{"compound": "Cl3La3S", "space_group": "Pm-3m, cubic", "method": "r2SCAN meta-GGA", "difference in reflectivity between polarization directions at a wavelength of 633 nm [points]": 0}
{"compound": "BaAcC4", "space_group": "C2/m", "system": "wavelength: 633, thickness: 10", "method": "r2SCAN meta-GGA", "difference in reflectivity between polarization directions at a wavelength of 633 nm [points]": 41}
{"compound": "Sc2ZrN3", "space_group": "Immm", "method": "r2SCAN meta-GGA", "difference in reflectivity between polarization directions at a wavelength of 633 nm [points]": 23, "imaginary part of the interband dielectric function averaged over 800–2500 nm": 0.8, "⟨σ_abs⟩/V over the 700–1350 nm band for a small sphere in H₂O [μm² per μm³]": 31.7, "⟨σ_abs⟩/V over the 400–700 nm band for a small sphere in H₂O [μm² per μm³]": 13.1}
{"compound": "In4S5", "space_group": "I4/m, tetragonal", "system": "wavelength: 633, thickness: 10", "method": "r2SCAN meta-GGA", "difference in reflectivity between polarization directions at a wavelength of 633 nm [points]": 12, "redness minus yellowness (a* − b*)": 21}
{"compound": "Au2Ca5Pt", "space_group": "Pbam, orthorhombic", "method": "r2SCAN meta-GGA", "difference in reflectivity between polarization directions at a wavelength of 633 nm [points]": 3}
{"compound": "BaO6SrV2", "space_group": "P63/mmc, hexagonal", "method": "r2SCAN meta-GGA", "difference in reflectivity between polarization directions at a wavelength of 633 nm [points]": 1, "imaginary part of the interband dielectric function averaged over 800–2500 nm": 7.0, "⟨σ_abs⟩/V over the 700–1350 nm band for a small sphere in H₂O [μm² per μm³]": 16.9, "⟨σ_abs⟩/V over the 400–700 nm band for a small sphere in H₂O [μm² per μm³]": 2.2}
{"compound": "perovskite CaNbO3", "system": "wavelength: 633, thickness: 10", "method": "r2SCAN meta-GGA", "difference in reflectivity between polarization directions at a wavelength of 633 nm [points]": 35, "⟨σ_abs⟩/V over the 400–700 nm band for a small sphere in H₂O [μm² per μm³]": 6.6, "⟨σ_abs⟩/V over the 700–1350 nm band for a small sphere in H₂O [μm² per μm³]": 44.1, "imaginary part of the interband dielectric function averaged over 800–2500 nm": 3.3}
{"compound": "Cu2Re3O9", "space_group": "P6/mmm", "method": "r2SCAN meta-GGA", "difference in reflectivity between polarization directions at a wavelength of 633 nm [points]": 5, "imaginary part of the interband dielectric function averaged over 800–2500 nm": 17.3, "⟨σ_abs⟩/V over the 700–1350 nm band for a small sphere in H₂O [μm² per μm³]": 13.7, "⟨σ_abs⟩/V over the 400–700 nm band for a small sphere in H₂O [μm² per μm³]": 37.0}